At the r2SCAN level, hexagonal SrSi2 (P63mc, hexagonal) shows a N(E) within ~0.2 eV of E_F of 0.119 states/eV per atom, a free-carrier plasma energy in the ab plane of 2.070 eV, a bare c-axis plasma frequency ω_p,c of 2.065 eV, a direction-averaged ρλ of 69.28 10⁻¹⁶ Ω m², an in-plane ρ_0 × λ (⊥ c) of 66.14 10⁻¹⁶ Ω m² and a ρλ along the c-axis of 76.57 10⁻¹⁶ Ω m².
According to vdW-DF3-opt2, tetragonal Cu2Pt2La (P4/mmm, tetragonal) has a N(E) within ~0.2 eV of E_F of 0.397 states/eV per atom.
According to optB86b-vdW, the (101) surface of Rh5InAl4 (P4/mmm) (8.7 Å film) has a N(E) within ~0.2 eV of E_F of 0.411 states/eV per atom.
At the r2SCAN level, Ba2N2Br (C2/c) (-2.4% uniaxial strain along [100]) shows a N(E) within ~0.2 eV of E_F of 0.447 states/eV per atom, a strain energy per atom of 2.039 meV/atom and a uniaxial stress (tension positive) of -1.082 GPa.
According to HSE06+D3(BJ), tetragonal Ta2Se (P4/nmm, tetragonal) (ε_biax = -2% in the (001) plane) has a N(E) within ~0.2 eV of E_F of 0.384 states/eV per atom and a ⟨σ_∥⟩ (tension positive) of -9.507 GPa.
At the r2SCAN level, hexagonal CoPd3 (P63/mmc, hexagonal) ((0001)-plane biaxial strain: +1.5%, cell clamped out of plane) shows a N(E) within ~0.2 eV of E_F of 1.111 states/eV per atom, a DOS spin polarization near E_F of -76.51 % and a maximum local spin moment of 2.299 μB. Experimentally, unstrained CoPd3 (phase not stated) has an ordered moment of 1.92 μB (for Co, neutron diffraction).
According to PBEsol, the (0001) face of rhombohedral PtFe3 (R-3m, rhombohedral) (t_film = 4.3 Å) has a N(E) within ~0.2 eV of E_F of 0.833 states/eV per atom, a DOS spin polarization near E_F of -49.37 % and a maximum local spin moment of 2.958 μB.
According to WC, cubic Pt6ZnMg (Fm-3m, cubic) ((111)-plane biaxial strain: -2.4%, cell clamped out of plane) has a N(E) within ~0.2 eV of E_F of 0.821 states/eV per atom.
According to AM05, tetragonal Pt2HfY (P4/mmm, tetragonal) has a N(E) within ~0.2 eV of E_F of 0.751 states/eV per atom and an average Fermi velocity of 4.568 10⁵ m/s.